First-principles data

When AgTmGeTe$_{3}$ [P3m1, no. 156] is calculated with r2SCAN+rVV10, without spin-orbit coupling, averaged at 300 K, over all directions, the mean hole mass is 0.33 mₑ.